Crystal	Space group	Functional	Result
cadmium beryllium telluride Cd$_4$BeTe$_5$	#160	MACE-MPA-0+D3(BJ) (machine-learned potential)	elastic stiffness constant C$_{44}$ 9.19 GPa; Poisson's ratio (Hill) 0.376; longitudinal sound speed in the polycrystalline material 3.246 km/s; polycrystalline transverse sound velocity 1.446 km/s; elastic-constant Debye temperature T$_D$ 152.6 K
gadolinium indium sulfide GdInS$_2$	#166	DFT (PBEsol)	elastic stiffness constant C$_{44}$ 26.08 GPa; maximum site-projected spin moment 6.771 μ_B; Poisson's ratio (Hill) 0.265; longitudinal sound speed in the polycrystalline material 3.805 km/s; polycrystalline transverse sound velocity 2.153 km/s; elastic-constant Debye temperature T$_D$ 243.8 K